DFT results

Q: What does DFT-r2SCAN give for trigonal Hg3HfSe2F6 (space group P-3m1, trigonal)?
A: The principal EFG component V_zz at the F site is 3.52 ×10²¹ V/m² and the asymmetry parameter of the electric field gradient at F is 0.59.

Q: What does DFT-r2SCAN give for monoclinic Ag2Mg2TeO6 (space group C2/m, monoclinic)?
A: The principal EFG component V_zz at the Te site is -14.6 ×10²¹ V/m² and the asymmetry parameter of the electric field gradient at Te is 0.25.

Q: What does DFT-r2SCAN give for MnIr3 (space group Pmmm)?
A: The principal EFG component V_zz at the Mn site is 2.30 ×10²¹ V/m², the magnitude of C_Q(Mn) is 18.4 MHz and the highest ν_NQR(Mn) is 5.45 MHz.

Q: What does DFT-r2SCAN give for monoclinic Cu2AuGe4 (space group C2/m, monoclinic)?
A: The principal EFG component V_zz at the Cu site is -0.83 ×10²¹ V/m², the asymmetry parameter of the electric field gradient at Cu is 0.11, the magnitude of C_Q(Cu) is 4.41 MHz and the highest ν_NQR(Cu) is 2.21 MHz.

Task: estimate the DFT-r2SCAN result for monoclinic Ti8Mo2Rh (space group C2/m, monoclinic).
Answer: principal EFG component V_zz at the Mo site 9.39 ×10²¹ V/m², asymmetry parameter of the electric field gradient at Mo 0.28, magnitude of C_Q(Mo) 4.99 MHz, highest ν_NQR(Mo) 1.48 MHz, principal EFG component V_zz at the Rh site 3.80 ×10²¹ V/m² and asymmetry parameter of the electric field gradient at Rh 0.22

Task: estimate the r2SCAN+U+rVV10 result for trigonal KSrMoCl6 (space group P-31c, trigonal).
Answer: principal EFG component V_zz at the Cl site 10.3 ×10²¹ V/m², asymmetry parameter of the electric field gradient at Cl 0.38, magnitude of C_Q(Cl) 20.4 MHz and highest ν_NQR(Cl) 10.4 MHz

Q: What does DFT-r2SCAN give for AgZn5Ga2 (space group I4/mmm)?
A: The principal EFG component V_zz at the Ag site is -7.35 ×10²¹ V/m², the asymmetry parameter of the electric field gradient at Ag is 0.00, the principal EFG component V_zz at the Ga site is -4.28 ×10²¹ V/m², the asymmetry parameter of the electric field gradient at Ga is 0.50, the magnitude of C_Q(Ga) is 17.7 MHz and the highest ν_NQR(Ga) is 9.20 MHz.

Task: estimate the DFT-r2SCAN result for tetragonal LaCu2SbAs (space group P4/nmm, tetragonal).
Answer: principal EFG component V_zz at the La site -0.38 ×10²¹ V/m², asymmetry parameter of the electric field gradient at La 0.00, magnitude of C_Q(La) 1.88 MHz, highest ν_NQR(La) 0.403 MHz, principal EFG component V_zz at the Sb site 1.87 ×10²¹ V/m² and asymmetry parameter of the electric field gradient at Sb 0.00

Task: estimate the DFT-r2SCAN result for orthorhombic CaReO4Cl·2H2O (space group Cmcm, orthorhombic).
Answer: principal EFG component V_zz at the Ca site 1.91 ×10²¹ V/m², asymmetry parameter of the electric field gradient at Ca 0.43, magnitude of C_Q(Ca) 1.88 MHz, highest ν_NQR(Ca) 0.395 MHz, principal EFG component V_zz at the Re site 5.61 ×10²¹ V/m² and asymmetry parameter of the electric field gradient at Re 0.86

Task: estimate the DFT-r2SCAN result for tetragonal Au7GeBi2 (space group P-4m2, tetragonal).
Answer: principal EFG component V_zz at the Ge site 3.16 ×10²¹ V/m², asymmetry parameter of the electric field gradient at Ge 0.00, magnitude of C_Q(Ge) 15.0 MHz, highest ν_NQR(Ge) 2.50 MHz, principal EFG component V_zz at the Bi site -13.0 ×10²¹ V/m² and asymmetry parameter of the electric field gradient at Bi 0.29

Q: What does r2SCAN+rVV10 give for triclinic GdS2Br2 (space group P-1, triclinic)?
A: The principal EFG component V_zz at the Gd site is 4.96 ×10²¹ V/m², the asymmetry parameter of the electric field gradient at Gd is 0.84, the magnitude of C_Q(Gd) is 152 MHz and the highest ν_NQR(Gd) is 84.5 MHz.

Task: estimate the DFT-r2SCAN result for Sr2Zn3Sn5 (space group Ibam).
Answer: principal EFG component V_zz at the Sr site -0.72 ×10²¹ V/m², asymmetry parameter of the electric field gradient at Sr 0.82, magnitude of C_Q(Sr) 5.28 MHz and highest ν_NQR(Sr) 0.830 MHz

Q: What does DFT-r2SCAN give for triclinic CrO(SeO4) (space group P-1, triclinic)?
A: The principal EFG component V_zz at the Se site is -2.74 ×10²¹ V/m² and the asymmetry parameter of the electric field gradient at Se is 0.89.

Q: What does r2SCAN+U give for rhombohedral Sc2CrVO6 (space group R3, rhombohedral)?
A: The principal EFG component V_zz at the Cr site is -0.037 ×10²¹ V/m², the asymmetry parameter of the electric field gradient at Cr is 0.00, the magnitude of C_Q(Cr) is 0.135 MHz, the highest ν_NQR(Cr) is 0.067 MHz, the principal EFG component V_zz at the V site is 8.06 ×10²¹ V/m² and the asymmetry parameter of the electric field gradient at V is 0.00.

Q: What does DFT-r2SCAN give for cubic NbMoCr4 (space group F-43m, cubic)?
A: The principal EFG component V_zz at the Nb site is 0.00 ×10²¹ V/m², the principal EFG component V_zz at the Mo site is 0.00 ×10²¹ V/m², the principal EFG component V_zz at the Cr site is -2.10 ×10²¹ V/m², the asymmetry parameter of the electric field gradient at Cr is 0.00, the magnitude of C_Q(Cr) is 7.60 MHz and the highest ν_NQR(Cr) is 3.80 MHz.

Q: What does DFT-r2SCAN give for C49 hafnium disilicide (space group Cmcm, orthorhombic)?
A: The principal EFG component V_zz at the Hf site is 1.46 ×10²¹ V/m², the asymmetry parameter of the electric field gradient at Hf is 0.54, the magnitude of C_Q(Hf) is 119 MHz and the highest ν_NQR(Hf) is 24.8 MHz.